DFT results

Formula	Symmetry	System	Method	Remark	Result
InGeS3	P-31m	-	r2SCAN+rVV10	-	rms vibrational amplitude of indium in the c direction at 298 K 0.146 Å; rms displacement of In perpendicular to c at 298 K 0.094 Å; rms vibrational amplitude of germanium in the c direction at 298 K 0.117 Å; rms displacement of Ge perpendicular to c at 298 K 0.087 Å; rms vibrational amplitude of sulfur in the c direction at 298 K 0.124 Å; rms displacement of S perpendicular to c at 298 K 0.097 Å
Sr2ZnO3	Pnma	+2% (100) biaxial strain, out-of-plane dimension fixed	PBEsol	-	lowest q = 0 optical phonon frequency ν_opt (minus sign if imaginary) 55.71 cm-1; average ε∞ 4.166; long-wavelength refractive index n∞ averaged over polarisation directions 2.041
Ni2SiO4	Fd-3m	temperature: 300	Boltzmann equation in r2SCAN+U	-	average frequency-normalised phonon broadening at room temperature from r2SCAN+U Boltzmann transport calculations 0.97 %; relative contribution of phonon coherences to the lattice thermal conductivity at room temperature (BTE, r2SCAN+U) 1.58 %
SrSn2Se3	Immm	(101) slab, SnSe-terminated, with SrSe beneath	r2SCAN+rVV10	-	specific surface energy 0.42 J/m²
BiTe2	C2/m	-	r2SCAN+rVV10	-	me* at 22° from [101] 0.60 m0; effective electron mass m*e (⊥ to that direction) 0.13 m0
CaLa3In2	Pmma	-	r²SCAN	-	n(La 5d) per atom summed over filled states 2.2; occupied La 5d band center relative to the Fermi level -1.24 eV; n(La 4f) per atom summed over filled states 0.1; occupied La 4f band center relative to the Fermi level -0.74 eV; n(In 5s) per atom summed over filled states 1.2; occupied In 5s band center relative to the Fermi level -5.11 eV
Ce3Br7Cl	P3m1	-	r2SCAN+rVV10	-	magnetization M 0.36 Bohr magnetons per atom
RbBrCl6	C2/m	-	r2SCAN+rVV10	-	density of states effective mass for electrons 3.9 m0; Nc at room temperature 2e+20 cm⁻³; energy distance from the lowest conduction band to the next 0.13 eV; mh 2.3 m0; density-of-states mass md* for holes 3.8 m0; effective density of states in the valence band at room temperature 1.9e+20 cm⁻³
K2TlNpO5	Immm	-	r2SCAN shifted to the HSE06 gap + spin-orbit coupling	-	computed offset of the absorption onset above the band gap 0.33 eV; direct absorption onset at α = 10 μm⁻¹ 3.96 eV; direct absorption coefficient at 589 nm 0.00 per μm; ideal solar cell efficiency for a 0.5 μm thick absorber with direct absorption only 8.0 %
Hg2ZnS3	Cmc2_1	(010) slab, 7.0 Å thick	HSE06	-	specific surface energy 0.23 J/m²
ordered ZnSe0.75S0.25	P-43m	Zn monovacancy, at the allowed chemical potentials that minimize its formation energy	r2SCAN with HSE06 band edges	further charges may be stable	formation energy in the +2 charge state with the Fermi level at the valence band maximum 1.77 eV; formation energy in the -2 charge state with the Fermi level at the valence band maximum 3.67 eV
a-SiO0.511N0.992	-	-	r2SCAN+rVV10	a learned potential made the glass; this method failed its lab check; its conductivities tend to be low	AF thermal conductivity at 600 K 1.65 W m⁻¹ K⁻¹
La2Pd4Al3Si	P-4m2	-	r²SCAN	-	mean atomic volume 19.4 Å3/atom
BaRhGa6	P4/mmm	-	r²SCAN	-	unscreened Drude ħω_p 4.91 eV; minimum principal-axis bare plasma energy ħω_p,min 3.45 eV; energy of the lowest-lying plasmon 12.71 eV; −ε′/ε″ (633 nm) 0.49; solar absorptance of an opaque sample 36 %; visible transmittance T_vis at a film thickness of 10 nm 29 %
LaYTe3	Cmcm	La monovacancy	r2SCAN+rVV10 with HSE06 band edges	further charges may be stable	(3−/2−) level relative to the valence band maximum 0.54 eV; (3−/2−) level's depth below the conduction band minimum 0.03 eV
vanadium ditelluride	R3m	-	r2SCAN+rVV10	-	magnetization M 0.00 Bohr magnetons per atom